Simulation summary

Q: What does r2SCAN give for hexagonal La(OH)3?
A: The r2SCAN gap without SOC is 4.29 eV.

Task: estimate the r2SCAN result for the (110) surface of Ti2Cu3 [P4/nmm].
Answer: surface energy σ 1.88 J/m²

Q: What does r2SCAN give for Ca3Zn4Ge4 (calcium zinc germanide) [Immm]?
A: The volume-normalized absorption cross section of a small nanosphere in water (400–700 nm) is 8.9 μm²/μm³ and the volume-normalized absorption cross section of a small nanosphere in water (700–1350 nm) is 7.7 μm²/μm³.

Q: What does r2SCAN give for Ca5Zn4Al [P4/mmm]?
A: The ρλ along the worst axis is 13.5 ×10⁻¹⁶ Ω m².

Task: estimate the r2SCAN result for a neutral vacancy on the Mg sublattice in MgCd2O3 (magnesium cadmium oxide) [Cmc21] (Mg-rich limit).
Answer: E_form 9.39 eV

Task: estimate the r²SCAN+U result for Fe(NH3)2PO4 [Pnma].
Answer: electron effective mass m_n* (density of states) 26 m_0, effective density of states in the conduction band at 300 K 3.3e+21 per cm³, energy distance to the next-lowest conduction band with the same spin orientation 0.00 eV, hole effective mass m_h* 23 m_0, valence-band density-of-states effective mass 16 m_0 and hole effective density of states (Nv) at 300 K 1.5e+21 per cm³

Q: What does r²SCAN+rVV10 with HSE06 band edges give for a vacancy on the Ba sublattice in BaIn2Se4 (barium indium selenide) [Fddd] (8b site (0.12, 0.12, 0.62))?
A: The full width at half maximum of the emission band at 300 K for electron capture at charge -1 is 0.34 eV.

Q: What does r²SCAN+U give for LiWF6 (lithium tungsten fluoride) [P-1]?
A: The average Li Bader charge is 0.93 e, the average W Bader charge is 3.22 e and the average F Bader charge is -0.69 e.